formula & symmetry & functional & result \\
\hline
α-TeO₂ & P4₁2₁2 & r2SCAN & volume of the unit cell 179.2 Å³; number of atoms in the cell 12; volume per atom 14.93 Å³ \\
NbW₃Se₈ & P6̄m2 & rev-vdW-DF2 & volume of the unit cell 251.3 Å³; number of atoms in the cell 12 \\
Mn₇SiO₁₆ & P2/c & r2SCAN+U & unit cell volume (48 atoms) 429.1 Å³ \\
GeSi₃O₈ & Cmmm & MACE-MPA-0 (machine-learned potential) & cell volume V 203.7 Å³; number of atoms in the cell 24 \\
Cu₃BS₃ & C222₁ & HSE06 & unit-cell volume (Z = 4) 403.5 Å³ \\
8H-ZnS & P6₃mc & Stillinger-Weber (force field) & volume of the conventional unit cell 316.0 Å³; number of formula units Z 8; volume per atom 19.75 Å³ \\
SmIn₂O₄Cl & P4/mmm & SOGGA & unit-cell volume (8 atoms) 121.4 Å³; volume per atom 15.18 Å³ \\
Y₃Pd₄ & R3̄ & r2SCAN & volume of the unit cell (hexagonal axes, 42 atoms) 866.4 Å³ \\
Ti3Si & Pmmn & PET-OMat-S (machine-learned potential) & cell volume (Z = 2) 125.1 Å³; volume per atom 15.63 Å³ \\
zinc-blende CdSe & - & PBE+D4 & unit cell volume (8 atoms) 232.1 Å³ \\
Ga2Ti2O7 & P21/c & r2SCAN & cell volume (Z = 2) 275.7 Å³; volume per atom 12.53 Å³ \\
Sc₃AlIn₂N₆ & C2/m & PET-OMat-S (machine-learned potential) & unit cell volume 276.6 Å³; number of atoms in the cell 24; volume per atom 11.52 Å³ \\
CaPbF₆ & Fm3̄m & LDA & volume of the conventional unit cell (32 atoms) 612.3 Å³ \\
Hf₄TaNb₃O₁₈ & P1 & r2SCAN+rVV10 & volume of the unit cell 265.2 Å³; number of formula units Z 1 \\
AgLa₂C₃O₉F & P6̄m2 & r2SCAN+D3(BJ) & volume of the unit cell 196.7 Å³; number of atoms in the cell 16; volume per atom 12.30 Å³ \\
Mn₂RhPt & I4/mmm & r2SCAN & unit cell volume 113.6 Å³; number of formula units Z 2; volume per atom 14.20 Å³ \\
MoAl2 & I4/mmm & r2SCAN & unit cell volume 90.99 Å³; number of formula units Z 2; volume per atom 15.17 Å³ \\
PbSnO2S & I4mm & SevenNet-0 (machine-learned potential) & volume of the conventional unit cell 167.7 Å³; number of formula units Z 2 \\
CaLaCuGe & F4̄3m & r2SCAN & unit cell volume 387.7 Å³; number of atoms in the cell 16 \\
ScRu2Al & Fm-3m & r2SCAN & volume of the unit cell (16 atoms) 235.8 Å³; volume per atom 14.74 Å³ \\
InGa₃Sb₃As & Pm & r2SCAN & unit cell volume 229.7 Å³; number of atoms in the cell 8 \\
alpha-Ti₂O₃ & - & LAK & unit cell volume (hexagonal axes, 30 atoms) 318.3 Å³; volume per atom 10.61 Å³ \\
Ag₈Sb₆O₁₉ & I23 & r2SCAN & conventional cell volume 837.5 Å³; number of formula units Z 2 \\
Cs₃NaRe₆(CN)₆Se₈ & Pmn2₁ & r2SCAN & conventional cell volume (60 atoms) 1421 Å³ \\